First-principles data

orthorhombic ReMoO$_6$ [Cmmm, no. 65] was studied in PBE, where its unit cell volume equals 719.4 Å³, its number of atoms in the cell equals 48 and its volume per atom equals 14.99 Å³.
Zr2TaMoGe2 [Pmc21] was studied in PET-OMat-S (machine-learned potential), where its unit cell volume (Z = 2) equals 217.6 Å³.
cubic Ta$_2$NbIr [Fm$\bar{3}$m, no. 225] was studied in HSE12s, where its unit cell volume (Z = 4) equals 264.1 Å³.
Within PET-OMat-S (machine-learned potential), tetragonal ordered ZnS$_{0.5}$Se$_{0.5}$ [P$\bar{4}$m2, no. 115] is found to have a unit cell volume (4 atoms) of 87.48 Å³.
Zr2Ti2PdAu [I-4m2] was studied in PET-OMat-S (machine-learned potential), where its unit cell volume (24 atoms) equals 452.7 Å³.
orthorhombic Ba$_2$Sc$_2$S$_5$ [Ima2, no. 46] was studied in r2SCAN+rVV10, where its unit cell volume equals 979.2 Å³ and its number of atoms in the cell equals 36.
Within r²SCAN, Cd5SSeTe3 [R3m] is found to have a unit cell volume (hexagonal axes) of 955.4 Å³ and a number of formula units Z of 3.
Within HSE06, orthorhombic YHf$_3$N$_5$ [Cmcm, no. 63] is found to have a unit cell volume of 450.7 Å³, a number of atoms in the cell of 36 and a volume per atom of 12.52 Å³.
Within r2SCAN+D3(BJ)-ATM, cubic CaSiO$_3$ perovskite [Pm$\bar{3}$m, no. 221] is found to have a unit cell volume of 45.23 Å³ and a number of atoms in the cell of 5.
Within r²SCAN, trigonal NaGeO$_6$I [P312, no. 149] is found to have a unit cell volume (9 atoms) of 112.2 Å³ and a volume per atom of 12.46 Å³.
Within PBEsol, tetragonal Ti$_5$NbRh$_2$ [P$\bar{4}$m2, no. 115] is found to have a unit cell volume (8 atoms) of 123.7 Å³.
Within LDA, AsS [C2/c] is found to have a unit cell volume (32 atoms) of 717.2 Å³.
PbCO3 [R3m] was studied in r²SCAN, where its unit cell volume (hexagonal axes) equals 197.4 Å³, its number of atoms in the cell equals 15 and its volume per atom equals 13.16 Å³.
Within SevenNet-0 (machine-learned potential), rhombohedral BaPdNiZn [R3m, no. 160] is found to have a unit cell volume (hexagonal axes, Z = 3) of 275.2 Å³.
Within PBEsol, triclinic CuCd$_2$As$_2$O$_8$ [P$\bar{1}$, no. 2] is found to have a unit cell volume (13 atoms) of 177.5 Å³.
rhombohedral Zr$_2$AlB [R$\bar{3}$m, no. 166] was studied in MACE-MPA-0 (machine-learned potential), where its unit cell volume (hexagonal axes, 12 atoms) equals 215.5 Å³.
tetragonal InScN$_2$ [P4/mmm, no. 123] was studied in PW91, where its unit cell volume equals 48.88 Å³ and its number of formula units Z equals 1.
monoclinic Al$_2$InGaSe$_2$S$_2$ [Cm, no. 8] was studied in rev-vdW-DF2, where its unit cell volume equals 382.0 Å³ and its number of formula units Z equals 2.
Within r²SCAN, orthorhombic MoRuB$_8$ [Pmma, no. 51] is found to have a unit cell volume of 160.6 Å³ and a number of formula units Z of 2.
Within PBE+D3(BJ), trigonal ordered GaTe$_{0.25}$Se$_{0.5}$S$_{0.25}$ [P3m1, no. 156] is found to have a unit cell volume (8 atoms) of 200.7 Å³.
Within MACE-MPA-0 (machine-learned potential), LaAlGe [P-6m2] is found to have a unit cell volume of 70.99 Å³ and a number of atoms in the cell of 3.
orthorhombic Nb$_3$VSe$_8$ [Imm2, no. 44] was studied in r2SCAN+D3(BJ) (remark: doubtful), where its unit cell volume (Z = 2) equals 528.3 Å³ and its volume per atom equals 22.01 Å³.
Within PBEsol, triclinic Na$_2$BeGeSe$_3$S [P1, no. 1] is found to have a unit cell volume (8 atoms) of 182.8 Å³.
tetragonal CsAlPo$_2$ [I4/mcm, no. 140] was studied in r2SCAN+rVV10, where its unit cell volume equals 622.7 Å³, its number of atoms in the cell equals 16 and its volume per atom equals 38.92 Å³.
Within PET-MAD-S 1.6 (machine-learned potential), rhombohedral TeO$_3$ [R$\bar{3}$c, no. 167] is found to have a unit cell volume (hexagonal axes) of 277.4 Å³ and a number of atoms in the cell of 24.
ScMgHf2 [P4mm] was studied in r²SCAN, where its unit cell volume equals 91.56 Å³ and its number of formula units Z equals 1.
Within r²SCAN, trigonal CsZnInBr$_6$ [P312, no. 149] is found to have a unit cell volume of 337.9 Å³ and a number of atoms in the cell of 9.
Within PET-OMat-S (machine-learned potential), monoclinic Ta$_5$Mo$_2$ [C2/m, no. 12] is found to have a unit cell volume (14 atoms) of 244.5 Å³ and a volume per atom of 17.46 Å³.
rock-salt BaSe was studied in vdW-DF3-opt2, where its unit cell volume (8 atoms) equals 285.6 Å³ and its volume per atom equals 35.70 Å³.
2H-CuInO$_2$ was studied in PET-OMat-S (machine-learned potential), where its unit cell volume equals 113.9 Å³ and its number of atoms in the cell equals 8.
orthorhombic NbWMo$_2$Si$_8$ [Pmmm, no. 47] was studied in HSEsol, where its unit cell volume (Z = 1) equals 160.5 Å³ and its volume per atom equals 13.37 Å³.
Within r²SCAN, tetragonal NbTiC$_2$ [P4/mmm, no. 123] is found to have a unit cell volume (4 atoms) of 42.93 Å³.